First-principles data

HSE06+D3 predicts that tetragonal LiAl2SbTe2 [I-4m2] has a unit cell volume (Z = 2) of 335.5 Å³.
r2SCANh predicts that triclinic Bi7In8GaO24 [P1] has a unit cell volume (Z = 1) of 553.2 Å³.
GGA-PBEsol predicts that orthorhombic PtLiGe2 [Pnnm] has a unit cell volume (8 atoms) of 125.8 Å³ and a volume per atom of 15.73 Å³.
r²SCAN predicts that triclinic NiCu6 [P-1] has a cell volume V of 78.80 Å³ and a number of formula units Z of 1.